DFT results

La2Ir2Ge2C [C2/m, #12]
functional: r2SCAN
5d-projected local density of states at the Fermi level per eV per lanthanum atom: 0.79
4f-projected local density of states at the Fermi level per eV per lanthanum atom: 0.14
5d-projected local density of states at the Fermi level per eV per iridium atom: 0.53
4s-projected local density of states at the Fermi level per eV per germanium atom: 0.033
4p-projected local density of states at the Fermi level per eV per germanium atom: 0.32
2p-projected local density of states at the Fermi level per eV per carbon atom: 0.24

Y2Pt8As [Amm2, #38]
functional: r2SCAN
4d-projected local density of states at the Fermi level per eV per yttrium atom: 0.30
5d-projected local density of states at the Fermi level per eV per platinum atom: 0.33
4s-projected local density of states at the Fermi level per eV per arsenic atom: 0.047
4p-projected local density of states at the Fermi level per eV per arsenic atom: 0.25

Ti6CO3N2 [C2/m]
functional: r2SCAN
3d-projected local density of states at the Fermi level per eV per titanium atom: 0.77
2p-projected local density of states at the Fermi level per eV per carbon atom: 0.041
2p-projected local density of states at the Fermi level per eV per oxygen atom: 0.083
2p-projected local density of states at the Fermi level per eV per nitrogen atom: 0.045

BaCu3Zn9 [C2/m]
functional: r2SCAN
5d-projected local density of states at the Fermi level per eV per barium atom: 1.36
3d-projected local density of states at the Fermi level per eV per copper atom: 0.11
3d-projected local density of states at the Fermi level per eV per zinc atom: 0.008

Mg2PdCu [P4/mmm, #123]
functional: r2SCAN
4d-projected local density of states at the Fermi level per eV per palladium atom: 0.16
3d-projected local density of states at the Fermi level per eV per copper atom: 0.061

CePt2GaSi [P4/nmm, #129]
functional: r2SCAN
5d-projected local density of states at the Fermi level per eV per cerium atom: 0.60
4f-projected local density of states at the Fermi level per eV per cerium atom: 0.87
5d-projected local density of states at the Fermi level per eV per platinum atom: 0.30
4s-projected local density of states at the Fermi level per eV per gallium atom: 0.023
4p-projected local density of states at the Fermi level per eV per gallium atom: 0.36
3p-projected local density of states at the Fermi level per eV per silicon atom: 0.39

ordered CoSb0.75As0.25 [Pmm2, #25]
functional: r2SCAN
3d-projected local density of states at the Fermi level per eV per cobalt atom: 0.67
5s-projected local density of states at the Fermi level per eV per antimony atom: 0.023
5p-projected local density of states at the Fermi level per eV per antimony atom: 0.23
4s-projected local density of states at the Fermi level per eV per arsenic atom: 0.023
4p-projected local density of states at the Fermi level per eV per arsenic atom: 0.25

GdNiAl [P-62m, #189]
functional: r2SCAN
5d-projected local density of states at the Fermi level per eV per gadolinium atom: 0.66
4f-projected local density of states at the Fermi level per eV per gadolinium atom: 0.041
3d-projected local density of states at the Fermi level per eV per nickel atom: 0.43
3p-projected local density of states at the Fermi level per eV per aluminum atom: 0.52

TaNb6Rh2 [C2/m, #12]
functional: r2SCAN
5d-projected local density of states at the Fermi level per eV per tantalum atom: 0.88
4d-projected local density of states at the Fermi level per eV per niobium atom: 0.63
4d-projected local density of states at the Fermi level per eV per rhodium atom: 0.51

Ta14WRu [Cmmm, #65]
functional: r2SCAN
5d-projected local density of states at the Fermi level per eV per tantalum atom: 0.83
5d-projected local density of states at the Fermi level per eV per tungsten atom: 0.58
4d-projected local density of states at the Fermi level per eV per ruthenium atom: 0.36

ordered SrMg0.5Zn0.5Au [Ibam, #72]
functional: r2SCAN
4d-projected local density of states at the Fermi level per eV per strontium atom: 0.83
5d-projected local density of states at the Fermi level per eV per gold atom: 0.049
3d-projected local density of states at the Fermi level per eV per zinc atom: 0.005

YZr3Zn4 [R-3m]
functional: r2SCAN
4d-projected local density of states at the Fermi level per eV per yttrium atom: 1.06
4d-projected local density of states at the Fermi level per eV per zirconium atom: 1.01
3d-projected local density of states at the Fermi level per eV per zinc atom: 0.012

MnCo5 [Cmmm, #65]
functional: r2SCAN
3d-projected local density of states at the Fermi level per eV per manganese atom: 0.40
3d-projected local density of states at the Fermi level per eV per cobalt atom: 0.60

Sr2Ag [C2/m, #12]
functional: r2SCAN
4d-projected local density of states at the Fermi level per eV per strontium atom: 0.81
4d-projected local density of states at the Fermi level per eV per silver atom: 0.026

ordered Hf0.5Zr0.5Ge2 [Amm2, #38]
functional: r2SCAN
5d-projected local density of states at the Fermi level per eV per hafnium atom: 0.35
4d-projected local density of states at the Fermi level per eV per zirconium atom: 0.40
4s-projected local density of states at the Fermi level per eV per germanium atom: 0.052
4p-projected local density of states at the Fermi level per eV per germanium atom: 0.14

BaSnP [P4/nmm, #129]
functional: r2SCAN+rVV10
5d-projected local density of states at the Fermi level per eV per barium atom: 0.15
5s-projected local density of states at the Fermi level per eV per tin atom: 0.046
5p-projected local density of states at the Fermi level per eV per tin atom: 0.42
3p-projected local density of states at the Fermi level per eV per phosphorus atom: 0.37

Ca2In7Sn2 [C2/m, #12]
functional: r2SCAN
3d-projected local density of states at the Fermi level per eV per calcium atom: 0.34
5s-projected local density of states at the Fermi level per eV per indium atom: 0.11
5p-projected local density of states at the Fermi level per eV per indium atom: 0.29
5s-projected local density of states at the Fermi level per eV per tin atom: 0.048
5p-projected local density of states at the Fermi level per eV per tin atom: 0.46

YFe2Al2B [P4/mmm, #123]
functional: r2SCAN
4d-projected local density of states at the Fermi level per eV per yttrium atom: 0.87
3d-projected local density of states at the Fermi level per eV per iron atom: 0.72
3p-projected local density of states at the Fermi level per eV per aluminum atom: 0.18
2p-projected local density of states at the Fermi level per eV per boron atom: 0.085

Sc8Co2Al [C2/m]
functional: r2SCAN
3d-projected local density of states at the Fermi level per eV per scandium atom: 0.84
3d-projected local density of states at the Fermi level per eV per cobalt atom: 0.39
3p-projected local density of states at the Fermi level per eV per aluminum atom: 0.27

Ti5TaSn2 [P-4m2]
functional: r2SCAN
3d-projected local density of states at the Fermi level per eV per titanium atom: 1.17
5d-projected local density of states at the Fermi level per eV per tantalum atom: 0.85
5s-projected local density of states at the Fermi level per eV per tin atom: 0.015
5p-projected local density of states at the Fermi level per eV per tin atom: 0.22

Ni7GaAs2 [I4/mmm, #139]
functional: r2SCAN
3d-projected local density of states at the Fermi level per eV per nickel atom: 0.35
4s-projected local density of states at the Fermi level per eV per gallium atom: 0.059
4p-projected local density of states at the Fermi level per eV per gallium atom: 0.14
4s-projected local density of states at the Fermi level per eV per arsenic atom: 0.024
4p-projected local density of states at the Fermi level per eV per arsenic atom: 0.27

cubic Laves phase ScAl2
functional: r2SCAN
3d-projected local density of states at the Fermi level per eV per scandium atom: 1.03
3p-projected local density of states at the Fermi level per eV per aluminum atom: 0.23

Pt2AgZn3 [P4/mmm, #123]
functional: r2SCAN
5d-projected local density of states at the Fermi level per eV per platinum atom: 0.19
4d-projected local density of states at the Fermi level per eV per silver atom: 0.043
3d-projected local density of states at the Fermi level per eV per zinc atom: 0.007

W2Fe3Co [P63/mmc]
functional: r2SCAN
5d-projected local density of states at the Fermi level per eV per tungsten atom: 0.82
3d-projected local density of states at the Fermi level per eV per iron atom: 0.63
3d-projected local density of states at the Fermi level per eV per cobalt atom: 0.74

Sc2SnP [Cmcm, #63]
functional: r2SCAN
3d-projected local density of states at the Fermi level per eV per scandium atom: 0.56
5s-projected local density of states at the Fermi level per eV per tin atom: 0.006
5p-projected local density of states at the Fermi level per eV per tin atom: 0.30
3p-projected local density of states at the Fermi level per eV per phosphorus atom: 0.035

Mn2RhTe6 [P-31m]
functional: r2SCAN+rVV10
3d-projected local density of states at the Fermi level per eV per manganese atom: 0.099
4d-projected local density of states at the Fermi level per eV per rhodium atom: 0.13
5s-projected local density of states at the Fermi level per eV per tellurium atom: 0.005
5p-projected local density of states at the Fermi level per eV per tellurium atom: 0.30

Ca3Au6Zn5 [Pmmn, #59]
functional: r2SCAN
3d-projected local density of states at the Fermi level per eV per calcium atom: 0.44
5d-projected local density of states at the Fermi level per eV per gold atom: 0.057
3d-projected local density of states at the Fermi level per eV per zinc atom: 0.005

AgZnSn [C2/m, #12]
functional: r2SCAN
4d-projected local density of states at the Fermi level per eV per silver atom: 0.040
3d-projected local density of states at the Fermi level per eV per zinc atom: 0.008
5s-projected local density of states at the Fermi level per eV per tin atom: 0.087
5p-projected local density of states at the Fermi level per eV per tin atom: 0.41

Sc7C2Sb3 [Cmmm, #65]
functional: r2SCAN
3d-projected local density of states at the Fermi level per eV per scandium atom: 0.62
2p-projected local density of states at the Fermi level per eV per carbon atom: 0.082
5s-projected local density of states at the Fermi level per eV per antimony atom: 0.017
5p-projected local density of states at the Fermi level per eV per antimony atom: 0.10

Sc2PtAg [P4/mmm, #123]
functional: r2SCAN
3d-projected local density of states at the Fermi level per eV per scandium atom: 0.75
5d-projected local density of states at the Fermi level per eV per platinum atom: 0.21
4d-projected local density of states at the Fermi level per eV per silver atom: 0.084

LaCoRhAs2 [P4/nmm, #129]
functional: r2SCAN
5d-projected local density of states at the Fermi level per eV per lanthanum atom: 0.39
4f-projected local density of states at the Fermi level per eV per lanthanum atom: 0.084
3d-projected local density of states at the Fermi level per eV per cobalt atom: 0.50
4d-projected local density of states at the Fermi level per eV per rhodium atom: 0.77
4s-projected local density of states at the Fermi level per eV per arsenic atom: 0.020
4p-projected local density of states at the Fermi level per eV per arsenic atom: 0.23

CrAu8Zn2 [C2/m]
functional: r2SCAN
3d-projected local density of states at the Fermi level per eV per chromium atom: 0.62
5d-projected local density of states at the Fermi level per eV per gold atom: 0.076
3d-projected local density of states at the Fermi level per eV per zinc atom: 0.005